Computed values

## Ag2AuSb (space group No. 123)
DFT-r2SCAN results
stiffness coefficient c11: 124 GPa
stiffness coefficient c12: 92.4 GPa
stiffness coefficient c13: 81.4 GPa
stiffness coefficient c33: 122 GPa
stiffness coefficient c44: 12.5 GPa
stiffness coefficient c66: 22.2 GPa

## V6CrFe (space group Cmmm)
DFT-r2SCAN results
stiffness coefficient c11: 314 GPa
stiffness coefficient c12: 117 GPa
stiffness coefficient c13: 67.7 GPa
stiffness coefficient c22: 277 GPa
stiffness coefficient c23: 133 GPa
stiffness coefficient c33: 253 GPa

## brushite (CaHPO4·2H2O)
r2SCAN+rVV10 and r2SCAN results
stiffness coefficient c46: -3.2 GPa

## Ba4N12Te (space group No. 148)
DFT-r2SCAN results
stiffness coefficient c15: -2.3 GPa

## C15H14CoN2O4 (space group No. 2)
r2SCAN+rVV10 results
stiffness coefficient c24: -4.5 GPa
stiffness coefficient c25: -3.4 GPa
stiffness coefficient c26: 1.2 GPa
stiffness coefficient c34: -10.6 GPa
stiffness coefficient c35: 37.4 GPa
stiffness coefficient c36: -7.7 GPa

## PbC12N4H10Br2 (space group P-1)
r2SCAN+rVV10 results
stiffness coefficient c11: 12.7 GPa
stiffness coefficient c12: 6.0 GPa
stiffness coefficient c13: 5.3 GPa
stiffness coefficient c22: 46.9 GPa
stiffness coefficient c23: 21.1 GPa
stiffness coefficient c33: 15.6 GPa

## La5Pb3 (space group No. 193)
DFT-r2SCAN results
stiffness coefficient c11: 88.0 GPa
stiffness coefficient c12: 36.4 GPa
stiffness coefficient c13: 28.2 GPa
stiffness coefficient c33: 64.2 GPa
stiffness coefficient c44: 24.9 GPa

## Sc2Pt2InGa3 (space group No. 8)
DFT-r2SCAN results
stiffness coefficient c11: 211 GPa
stiffness coefficient c12: 83.5 GPa
stiffness coefficient c13: 82.2 GPa
stiffness coefficient c22: 201 GPa
stiffness coefficient c23: 115 GPa
stiffness coefficient c33: 145 GPa

## Sn5Se4S (space group No. 12)
r2SCAN+rVV10 results
stiffness coefficient c11: 85.7 GPa
stiffness coefficient c12: 50.8 GPa
stiffness coefficient c13: 33.0 GPa
stiffness coefficient c22: 98.7 GPa
stiffness coefficient c23: 20.6 GPa
stiffness coefficient c33: 114 GPa

## V2Pd3Pt (space group No. 25)
DFT-r2SCAN results
stiffness coefficient c44: 120 GPa
stiffness coefficient c55: 50.6 GPa
stiffness coefficient c66: 122 GPa

## Ba2VO2F5 (space group No. 2)
DFT-r2SCAN results
stiffness coefficient c44: 18.3 GPa
stiffness coefficient c55: 32.1 GPa
stiffness coefficient c66: 20.0 GPa
stiffness coefficient c14: -4.1 GPa
stiffness coefficient c15: -9.5 GPa
stiffness coefficient c16: -8.4 GPa

## Fe6AlB2 (space group Immm)
DFT-r2SCAN results
stiffness coefficient c11: 308 GPa
stiffness coefficient c12: 137 GPa
stiffness coefficient c13: 97.1 GPa
stiffness coefficient c22: 244 GPa
stiffness coefficient c23: 146 GPa
stiffness coefficient c33: 314 GPa

## SrSc2Te4 (space group Cmcm)
r2SCAN+rVV10 results
stiffness coefficient c11: 91.1 GPa
stiffness coefficient c12: 34.0 GPa
stiffness coefficient c13: 29.6 GPa
stiffness coefficient c22: 73.6 GPa
stiffness coefficient c23: 37.4 GPa
stiffness coefficient c33: 78.4 GPa

## Mg2TiSnO6 (space group No. 146)
DFT-r2SCAN results
stiffness coefficient c15: -5.8 GPa

## weberite-type Na2MgInF7
DFT-r2SCAN results
stiffness coefficient c44: 39.3 GPa
stiffness coefficient c55: 34.0 GPa
stiffness coefficient c66: 38.6 GPa

## Mg3BN3 (space group No. 123)
DFT-r2SCAN results
stiffness coefficient c11: 294 GPa
stiffness coefficient c12: 16.2 GPa
stiffness coefficient c13: 53.2 GPa
stiffness coefficient c33: 286 GPa
stiffness coefficient c44: 29.5 GPa
stiffness coefficient c66: 48.7 GPa

## CoRu5Al6 (space group No. 71)
DFT-r2SCAN results
stiffness coefficient c44: 133 GPa
stiffness coefficient c55: 90.1 GPa
stiffness coefficient c66: 131 GPa

## TaW2Si6 (space group No. 21)
DFT-r2SCAN results
stiffness coefficient c44: 159 GPa
stiffness coefficient c55: 165 GPa
stiffness coefficient c66: 173 GPa

## Mg2Pd2Ga (space group No. 71)
DFT-r2SCAN results
stiffness coefficient c44: 11.7 GPa
stiffness coefficient c55: 22.2 GPa
stiffness coefficient c66: 53.0 GPa

## BaPdZn3 (space group No. 63)
DFT-r2SCAN results
stiffness coefficient c11: 82.4 GPa
stiffness coefficient c12: 46.7 GPa
stiffness coefficient c13: 22.7 GPa
stiffness coefficient c22: 85.6 GPa
stiffness coefficient c23: 37.3 GPa
stiffness coefficient c33: 91.3 GPa

## Ag2CuAlSe4 (space group I-4)
DFT-r2SCAN results
stiffness coefficient c16: -0.6 GPa

## Cs3BS3 (space group No. 14)
r2SCAN+rVV10 results
stiffness coefficient c46: 2.4 GPa

## MnV4O12 (space group No. 1)
r2SCAN+U results
stiffness coefficient c45: -0.2 GPa
stiffness coefficient c46: -2.8 GPa
stiffness coefficient c56: -15.3 GPa

## CaCuSn4 (space group No. 63)
DFT-r2SCAN results
stiffness coefficient c11: 94.8 GPa
stiffness coefficient c12: 34.1 GPa
stiffness coefficient c13: 42.6 GPa
stiffness coefficient c22: 74.8 GPa
stiffness coefficient c23: 36.9 GPa
stiffness coefficient c33: 93.8 GPa